DFT results

DFT (r2SCAN) predicts that MnPaSe$_3$ (space group Cmcm, #63) has an electron density of states mass of 12 m_e, an effective density of conduction states at 300 K of 1e+21 per cm³, a distance to the next conduction band of its spin of 0.03 eV, a hole mass of 1.9 m_e, a hole density of states mass of 2.2 m_e and an effective density of valence states at 300 K of 8.1e+19 per cm³.
r²SCAN+rVV10 gives (NH$_4$)$_2$SnF$_6$ (space group P-3m1, #164) an electron density of states mass of 0.62 m_e, an effective density of conduction states at 300 K of 1.2e+19 per cm³, a distance to the next conduction band of 4.15 eV, a hole mass of 13 m_e, a hole density of states mass of 19 m_e and an effective density of valence states at 300 K of 2e+21 per cm³.